{"formula": "a-TiTaOx (Ti:Ta = 83:17)", "xc": "r2SCAN+rVV10", "remark": "a learned potential made the glass", "harmonic vibrational heat capacity per unit mass at 500 K [kJ/(kg K)]": 0.649, "harmonic vibrational heat capacity per unit mass at 600 K [kJ/(kg K)]": 0.674}
{"formula": "a-Al0.67Hf0.33Ox", "xc": "r2SCAN+rVV10", "remark": "a learned potential made the glass", "harmonic vibrational heat capacity per unit mass at 100 K [kJ/(kg K)]": 0.147, "harmonic vibrational heat capacity per unit mass at 150 K [kJ/(kg K)]": 0.241, "harmonic vibrational heat capacity per unit mass at 200 K [kJ/(kg K)]": 0.322, "harmonic vibrational heat capacity per unit mass at 250 K [kJ/(kg K)]": 0.388, "harmonic vibrational heat capacity per unit mass at 300 K [kJ/(kg K)]": 0.438, "harmonic vibrational heat capacity per unit mass at 400 K [kJ/(kg K)]": 0.506}
{"formula": "Cu–Zr–Ni–B metallic glass (44 at.% Cu, 29 at.% Zr, 16 at.% Ni and 11 at.% B)", "xc": "DFT (r2SCAN)", "remark": "a learned potential made the glass", "harmonic vibrational heat capacity per unit mass at 500 K [kJ/(kg K)]": 0.371, "harmonic vibrational heat capacity per unit mass at 600 K [kJ/(kg K)]": 0.375}
{"formula": "a-Si0.51B0.27Na0.22Ox", "xc": "r2SCAN+rVV10", "remark": "a learned potential made the glass", "harmonic vibrational heat capacity per unit mass at 500 K [kJ/(kg K)]": 1.05, "harmonic vibrational heat capacity per unit mass at 600 K [kJ/(kg K)]": 1.12}